First-principles data

crystal & space group & functional & result \\
\hline
B1 ScN & - & SevenNet-l3i5 (machine-learned potential) & volume of the conventional unit cell (8 atoms) 91.78 Å³ \\
Au3In3N2Sb2 & P4mm & MACE-MPA-0 (machine-learned potential) & volume of the conventional unit cell 212.1 Å³; number of atoms in the cell 10 \\
Zn$_4$Se$_2$TeS & I-42m & PBEsol & volume of the conventional unit cell (16 atoms) 364.4 Å³; volume per atom 22.77 Å³ \\
Rb$_2$PbGeBr$_6$ & P2$_1$ & r2SCAN & volume of the conventional unit cell 743.4 Å³; number of formula units Z 2; volume per atom 37.17 Å³ \\